Computed values

## TaVO<sub>4</sub> in I4<sub>1</sub>md
r²SCAN+U results
molar heat capacity at constant volume at 50 K: 13.2 J/(mol K)
molar heat capacity at constant volume at 100 K: 40.8 J/(mol K)
molar heat capacity at constant volume at 200 K: 87.6 J/(mol K)
molar heat capacity at constant volume at 298 K: 112.2 J/(mol K)
molar heat capacity at constant volume at 600 K: 138.0 J/(mol K)
molar heat capacity at constant volume at 1000 K: 145.2 J/(mol K)

## MgCN2 in Cmcm
r²SCAN+rVV10, harmonic, at constant volume results
harmonic heat capacity C<sub>V</sub> at 298 K (r2SCAN): 63.6 J/(mol K)